Task: estimate the r2SCAN+rVV10 result for Mg2TeSe in Cm.
Answer: ratio of bulk modulus to shear modulus 2.94, longitudinal acoustic velocity 4.22 km s⁻¹, transverse wave speed c$_{T}$ 2.04 km s⁻¹, v$_{m}$ 2.30 km s⁻¹, Debye temperature (Θ$_{D}$) 221 K and minimum phonon thermal conductivity 0.48 W m⁻¹ K⁻¹

Task: estimate the r2SCAN result for AgNb$_{2}$S$_{4}$Sn in P-3m1 (remark: metallic, and in good metals electrons carry most of the heat).
Answer: ratio of bulk modulus to shear modulus 2.63, longitudinal acoustic velocity 4.76 km s⁻¹, transverse wave speed c$_{T}$ 2.39 km s⁻¹, v$_{m}$ 2.68 km s⁻¹, Debye temperature (Θ$_{D}$) 294 K and minimum phonon thermal conductivity 0.72 W m⁻¹ K⁻¹